First-principles data

Calculations on hexagonal Ir₆In₂Sn₃B₂ (P6̄2m, no. 189) with DFT (LDA) yield a unit cell volume (13 atoms) of 208.3 Å³ and a volume per atom of 16.02 Å³. Calculations on rhombohedral NaIrO₃ (R3̄, no. 148) with r²SCAN+rVV10 yield a unit cell volume (hexagonal axes) of 368.7 Å³ and a number of atoms in the cell of 30. Calculations on ZrTiGe (I4/mmm) with DFT-r2SCAN yield a unit cell volume of 219.4 Å³ and a number of formula units Z of 4. Calculations on monoclinic Na₂SbInTe₄ (P2/m, no. 10) with DFT-PBEsol yield a unit cell volume (Z = 1) of 241.6 Å³ and a volume per atom of 30.20 Å³. Calculations on diamond cubic Si (Fd-3m) with PET-MAD-S 1.6 (machine-learned potential) yield a unit cell volume of 161.4 Å³ and a number of atoms in the cell of 8. Calculations on Li5Cr9Mo2O19 (P1) with r²SCAN+U yield a unit cell volume (Z = 1) of 339.1 Å³. With DFT-PBEsol, we obtain for trigonal Hg₅ZnSTe₅ (P3m1, no. 156) a unit cell volume (Z = 1) of 381.6 Å³. Calculations on tetragonal SrCaO₂ (P4/mmm, no. 123) with DFT-PBEsol yield a unit cell volume of 61.14 Å³ and a number of atoms in the cell of 4. Calculations on hexagonal NaSrBi (P6̄2m, no. 189) with DFT-PBE yield a unit cell volume of 307.6 Å³ and a number of atoms in the cell of 9. Calculations on tetragonal PbSrTiSnO₆ (P4/mmm, no. 123) with SevenNet-0 (machine-learned potential) yield a unit cell volume of 263.8 Å³, a number of formula units Z of 2 and a volume per atom of 13.19 Å³. With r²SCAN+U, we obtain for Ba6ZnMn2Cl6F12 (P-3) a unit cell volume (Z = 1) of 516.2 Å³. Calculations on monoclinic Ga₄Se₃S (Cm, no. 8) with PET-OMat-S+D3(BJ) (machine-learned potential) yield a unit cell volume of 379.3 Å³ and a number of formula units Z of 2. With DFT-r2SCAN, we obtain for Rh3CuH (P-3m1) a unit cell volume (30 atoms) of 334.5 Å³ and a volume per atom of 11.15 Å³. With DFT-PBEsol, we obtain for Cd2Hf2Pt3 (Cm) (remark: doubtful: it relaxed to a cell whose proportions differ from the given one's by over 8%) a unit cell volume (14 atoms) of 261.7 Å³. With r²SCAN+rVV10, we obtain for monoclinic ICl (P2₁/c, no. 14) a unit cell volume (Z = 8) of 536.8 Å³. Calculations on ZrMoSe (P4/nmm) with DFT-r2SCAN yield a unit cell volume (6 atoms) of 120.7 Å³. With PET-OMAD-S (machine-learned potential), we obtain for AlGaSb2 (P-4m2) a unit cell volume (4 atoms) of 115.3 Å³. Calculations on La2NiIr4Ga3 (P-4m2) with DFT-r2SCAN yield a unit cell volume (Z = 1) of 184.7 Å³. Calculations on rhombohedral Pb₄MgSe₂Te₃ (R3m, no. 160) with HISS yield a unit cell volume (hexagonal axes) of 915.9 Å³ and a number of formula units Z of 3. With MACE-MPA-0 (machine-learned potential), we obtain for Sc6Sn2O (P-3m1) a unit cell volume (9 atoms) of 180.5 Å³. Calculations on monoclinic CuNiAsO₄ (P2₁/c, no. 14) with PBE+U yield a unit cell volume of 379.7 Å³ and a number of atoms in the cell of 28. Calculations on orthorhombic ZrOsSi (Pnma, no. 62) with DFT-r2SCAN yield a unit cell volume of 194.3 Å³ and a number of atoms in the cell of 12. With MACE-MPA-0 (machine-learned potential), we obtain for tetragonal AuAgIn (I4mm, no. 107) a unit cell volume of 119.0 Å³ and a number of atoms in the cell of 6. With PBEsol+D3(BJ), we obtain for triclinic C₆H₁₂N₂O₄ (P1̄, no. 2) a unit cell volume of 190.1 Å³ and a number of formula units Z of 1.